{"compound": "Sn7CoLa3", "space_group": "Amm2, no. 38", "method": "r²SCAN", "absorption cross section per unit volume of a small sphere in water from 400 to 700 nm [μm²/μm³]": 14, "absorption cross section per unit volume of a small sphere in water from 700 to 1350 nm [μm²/μm³]": 4.7}
{"compound": "Ga4La", "space_group": "Imma, no. 74", "method": "r²SCAN", "absorption cross section per unit volume of a small sphere in water from 400 to 700 nm [μm²/μm³]": 11, "absorption cross section per unit volume of a small sphere in water from 700 to 1350 nm [μm²/μm³]": 2.6}
{"compound": "AlScLa2", "space_group": "P2_1/m, no. 11", "method": "r²SCAN", "absorption cross section per unit volume of a small sphere in water from 400 to 700 nm [μm²/μm³]": 15, "absorption cross section per unit volume of a small sphere in water from 700 to 1350 nm [μm²/μm³]": 4.5}
{"compound": "Y6C2PS3", "space_group": "C2/m, no. 12", "method": "r²SCAN", "absorption cross section per unit volume of a small sphere in water from 400 to 700 nm [μm²/μm³]": 12, "absorption cross section per unit volume of a small sphere in water from 700 to 1350 nm [μm²/μm³]": 10}
{"compound": "In6MgSr", "space_group": "Amm2, no. 38", "method": "r²SCAN", "absorption cross section per unit volume of a small sphere in water from 400 to 700 nm [μm²/μm³]": 11, "absorption cross section per unit volume of a small sphere in water from 700 to 1350 nm [μm²/μm³]": 2.6}
{"compound": "Ga4AuPd3Y2", "space_group": "P-4m2, no. 115", "method": "r²SCAN", "absorption cross section per unit volume of a small sphere in water from 400 to 700 nm [μm²/μm³]": 30, "absorption cross section per unit volume of a small sphere in water from 700 to 1350 nm [μm²/μm³]": 4.6}
{"compound": "Ga2ScGe", "space_group": "P4/mmm, no. 123", "method": "r²SCAN", "absorption cross section per unit volume of a small sphere in water from 400 to 700 nm [μm²/μm³]": 10, "absorption cross section per unit volume of a small sphere in water from 700 to 1350 nm [μm²/μm³]": 3.0}
{"compound": "Ag4Zn5Al2", "space_group": "P2/m", "method": "r²SCAN", "absorption cross section per unit volume of a small sphere in water from 400 to 700 nm [μm²/μm³]": 8.5, "absorption cross section per unit volume of a small sphere in water from 700 to 1350 nm [μm²/μm³]": 3.3}
{"compound": "GaAu3Cu2", "space_group": "Cmmm, no. 65", "method": "r²SCAN", "absorption cross section per unit volume of a small sphere in water from 400 to 700 nm [μm²/μm³]": 25, "absorption cross section per unit volume of a small sphere in water from 700 to 1350 nm [μm²/μm³]": 1.3}
{"compound": "Zn5Mg7Ca", "space_group": "Imm2, no. 44", "method": "r²SCAN", "absorption cross section per unit volume of a small sphere in water from 400 to 700 nm [μm²/μm³]": 9.2, "absorption cross section per unit volume of a small sphere in water from 700 to 1350 nm [μm²/μm³]": 2.4}
{"compound": "Pt4Rh4Mo", "space_group": "P1, no. 1", "method": "r²SCAN", "absorption cross section per unit volume of a small sphere in water from 400 to 700 nm [μm²/μm³]": 7.3, "absorption cross section per unit volume of a small sphere in water from 700 to 1350 nm [μm²/μm³]": 1.8}
{"compound": "In2Ir3Zr2", "space_group": "R-3m, no. 166", "method": "r²SCAN", "absorption cross section per unit volume of a small sphere in water from 400 to 700 nm [μm²/μm³]": 12, "absorption cross section per unit volume of a small sphere in water from 700 to 1350 nm [μm²/μm³]": 5.3}
{"compound": "ZnNaSb", "space_group": "P4/nmm, no. 129", "method": "r²SCAN", "absorption cross section per unit volume of a small sphere in water from 400 to 700 nm [μm²/μm³]": 5.6, "absorption cross section per unit volume of a small sphere in water from 700 to 1350 nm [μm²/μm³]": 0.36}
{"compound": "Y2Au2Sn", "space_group": "P42/mnm", "method": "r²SCAN", "absorption cross section per unit volume of a small sphere in water from 400 to 700 nm [μm²/μm³]": 17, "absorption cross section per unit volume of a small sphere in water from 700 to 1350 nm [μm²/μm³]": 4.1}
{"compound": "Pd3BaGe", "space_group": "Imma, no. 74", "method": "r²SCAN", "absorption cross section per unit volume of a small sphere in water from 400 to 700 nm [μm²/μm³]": 18, "absorption cross section per unit volume of a small sphere in water from 700 to 1350 nm [μm²/μm³]": 7.0}
{"compound": "AuFe4Zr", "space_group": "F-43m, no. 216", "method": "r²SCAN", "absorption cross section per unit volume of a small sphere in water from 400 to 700 nm [μm²/μm³]": 15, "absorption cross section per unit volume of a small sphere in water from 700 to 1350 nm [μm²/μm³]": 3.8}